1. monoclinic Ag2HgSiTe2Se2 [C2, no. 5], electron transport: HSE06 + SOC thermoelectric power at 300 K and a carrier density of 1e+18 cm⁻³ -244 μV/K, thermoelectric power at 300 K and a carrier density of 1e+19 cm⁻³ -91 μV/K, thermoelectric power at 300 K and a carrier density of 1e+20 cm⁻³ -61 μV/K
2. monoclinic Sc2Se3 (scandium(III) selenide) [C2/m, no. 12], p-type conduction: r²SCAN + SOC (remark: The undoped crystal's own electrons and holes change the coefficient by 10 μV/K or more up to 10¹⁸ per cm³ at 900 K, and the second set's often at heavier doping and lower temperature too. Those values hang on the gap, and on giving electrons and holes the same relaxation time. r2SCAN usually makes a gap too narrow. HSE06 gives these bands a gap of 1.24 eV) thermoelectric power at 300 K and a carrier density of 1e+18 cm⁻³ 444 μV/K, thermoelectric power at 300 K and a carrier density of 1e+19 cm⁻³ 251 μV/K, thermoelectric power at 300 K and a carrier density of 1e+20 cm⁻³ 93 μV/K, thermoelectric power at 300 K and a carrier density of 1e+21 cm⁻³ 27 μV/K
3. Li2GeO3 [Cmc21], holes: HSE06 + SOC thermoelectric power at 300 K and a carrier density of 1e+18 cm⁻³ 767 μV/K, thermoelectric power at 300 K and a carrier density of 1e+19 cm⁻³ 569 μV/K, thermoelectric power at 300 K and a carrier density of 1e+20 cm⁻³ 373 μV/K, thermoelectric power at 300 K and a carrier density of 1e+21 cm⁻³ 193 μV/K
4. orthorhombic RbLi(BH4)2 [Cmc21, no. 36], p-type conduction: r²SCAN + SOC (remark: The holes are so heavy that they may hop rather than move in bands, which the calculation assumes) thermoelectric power at 300 K and a carrier density of 1e+18 cm⁻³ 834 μV/K, thermoelectric power at 300 K and a carrier density of 1e+19 cm⁻³ 635 μV/K, thermoelectric power at 300 K and a carrier density of 1e+20 cm⁻³ 437 μV/K, thermoelectric power at 300 K and a carrier density of 1e+21 cm⁻³ 238 μV/K
5. monoclinic Cu2Al2Te3Se [C2, no. 5], electron transport: HSE06 + SOC thermoelectric power at 300 K and a carrier density of 1e+18 cm⁻³ -285 μV/K, thermoelectric power at 300 K and a carrier density of 1e+19 cm⁻³ -117 μV/K, thermoelectric power at 300 K and a carrier density of 1e+20 cm⁻³ -65 μV/K
6. orthorhombic Ba4Ti3O10 [Fmm2, no. 42], p-type conduction: r²SCAN + SOC thermoelectric power at 300 K and a carrier density of 1e+18 cm⁻³ 773 μV/K, thermoelectric power at 300 K and a carrier density of 1e+19 cm⁻³ 575 μV/K, thermoelectric power at 300 K and a carrier density of 1e+20 cm⁻³ 376 μV/K, thermoelectric power at 300 K and a carrier density of 1e+21 cm⁻³ 174 μV/K
7. beta-silicon carbide, electron transport: HSE06 + SOC thermoelectric power at 300 K and a carrier density of 1e+18 cm⁻³ -439 μV/K, thermoelectric power at 300 K and a carrier density of 1e+19 cm⁻³ -246 μV/K, thermoelectric power at 300 K and a carrier density of 1e+20 cm⁻³ -87 μV/K
8. Na5NpO6 [C2/m], holes: r²SCAN + SOC (remark: The undoped crystal's own electrons and holes change the coefficient by 10 μV/K or more up to 10¹⁹ per cm³ at 900 K, and the second set's often at heavier doping and lower temperature too. Those values hang on the gap, and on giving electrons and holes the same relaxation time. r2SCAN usually makes a gap too narrow. HSE06 gives these bands a gap of 2.94 eV; The holes are so heavy that they may hop rather than move in bands, which the calculation assumes) thermoelectric power at 300 K and a carrier density of 1e+18 cm⁻³ 813 μV/K, thermoelectric power at 300 K and a carrier density of 1e+19 cm⁻³ 614 μV/K, thermoelectric power at 300 K and a carrier density of 1e+20 cm⁻³ 416 μV/K, thermoelectric power at 300 K and a carrier density of 1e+21 cm⁻³ 216 μV/K
9. triclinic ZnIn2TeSe3 [P1, no. 1], p-type conduction: r²SCAN + SOC thermoelectric power at 300 K and a carrier density of 1e+18 cm⁻³ 417 μV/K, thermoelectric power at 300 K and a carrier density of 1e+19 cm⁻³ 231 μV/K, thermoelectric power at 300 K and a carrier density of 1e+20 cm⁻³ 97 μV/K, thermoelectric power at 300 K and a carrier density of 1e+21 cm⁻³ 43 μV/K
10. tetragonal MgTiNi2Sb2 [I-42d, no. 122], electron transport: r²SCAN + SOC (remark: The undoped crystal's own electrons and holes change the coefficient by 10 μV/K or more up to 10¹⁹ per cm³ at 600 K and up to 10²⁰ at 900 K, and the second set's often at heavier doping and lower temperature too. Those values, of which some even have their sign reversed, hang on the gap, and on giving electrons and holes the same relaxation time. HSE06 gives these bands a gap of 0.54 eV) thermoelectric power at 300 K and a carrier density of 1e+18 cm⁻³ -589 μV/K, thermoelectric power at 300 K and a carrier density of 1e+19 cm⁻³ -392 μV/K, thermoelectric power at 300 K and a carrier density of 1e+20 cm⁻³ -203 μV/K, thermoelectric power at 300 K and a carrier density of 1e+21 cm⁻³ -70 μV/K
11. HfTi2Ni3PdAs4 [Pm], holes: HSE06 + SOC thermoelectric power at 300 K and a carrier density of 1e+18 cm⁻³ -13 μV/K, thermoelectric power at 300 K and a carrier density of 1e+19 cm⁻³ -12 μV/K, thermoelectric power at 300 K and a carrier density of 1e+20 cm⁻³ -7 μV/K, thermoelectric power at 300 K and a carrier density of 1e+21 cm⁻³ 33 μV/K
12. tetragonal InSn2Br5 [I4/mcm, no. 140], p-type conduction: r²SCAN + SOC thermoelectric power at 300 K and a carrier density of 1e+18 cm⁻³ 662 μV/K, thermoelectric power at 300 K and a carrier density of 1e+19 cm⁻³ 463 μV/K, thermoelectric power at 300 K and a carrier density of 1e+20 cm⁻³ 265 μV/K, thermoelectric power at 300 K and a carrier density of 1e+21 cm⁻³ 76 μV/K
13. monoclinic InGaTe3 [Cc, no. 9], electron transport: HSE06 + SOC thermoelectric power at 300 K and a carrier density of 1e+18 cm⁻³ -480 μV/K, thermoelectric power at 300 K and a carrier density of 1e+19 cm⁻³ -288 μV/K, thermoelectric power at 300 K and a carrier density of 1e+20 cm⁻³ -125 μV/K, thermoelectric power at 300 K and a carrier density of 1e+21 cm⁻³ -42 μV/K
14. YBiV2O8 [I-4m2], electrons: r²SCAN + SOC thermoelectric power at 300 K and a carrier density of 1e+18 cm⁻³ -693 μV/K, thermoelectric power at 300 K and a carrier density of 1e+19 cm⁻³ -495 μV/K, thermoelectric power at 300 K and a carrier density of 1e+20 cm⁻³ -298 μV/K, thermoelectric power at 300 K and a carrier density of 1e+21 cm⁻³ -117 μV/K
15. tetragonal Ag3PO4 (silver orthophosphate) [I-42m, no. 121], p-type conduction: r²SCAN + SOC (remark: The undoped crystal's own electrons and holes change the coefficient by 10 μV/K or more up to 10¹⁹ per cm³ at 600 K and up to 10²⁰ at 900 K, and the second set's often at heavier doping and lower temperature too. Those values, of which some even have their sign reversed, hang on the gap, and on giving electrons and holes the same relaxation time. r2SCAN usually makes a gap too narrow. HSE06 gives these bands a gap of 1.64 eV) thermoelectric power at 300 K and a carrier density of 1e+18 cm⁻³ 663 μV/K, thermoelectric power at 300 K and a carrier density of 1e+19 cm⁻³ 466 μV/K, thermoelectric power at 300 K and a carrier density of 1e+20 cm⁻³ 275 μV/K, thermoelectric power at 300 K and a carrier density of 1e+21 cm⁻³ 114 μV/K
16. tetragonal Bi2O2Te (bismuth oxytelluride) [I4/mmm, no. 139], p-type conduction: r²SCAN + SOC (remark: The undoped crystal's own electrons and holes change the coefficient by 10 μV/K or more up to 10²⁰ per cm³ at 300 K, up to 10²⁰ at 600 K and up to 10²⁰ at 900 K, and the second set's often at heavier doping and lower temperature too. Those values, of which some even have their sign reversed, hang on the overlap, and on giving electrons and holes the same relaxation time. r2SCAN can close a real gap. HSE06 gives these bands a gap of 0.05 eV) thermoelectric power at 300 K and a carrier density of 1e+18 cm⁻³ 19 μV/K, thermoelectric power at 300 K and a carrier density of 1e+19 cm⁻³ 30 μV/K, thermoelectric power at 300 K and a carrier density of 1e+20 cm⁻³ 84 μV/K, thermoelectric power at 300 K and a carrier density of 1e+21 cm⁻³ 30 μV/K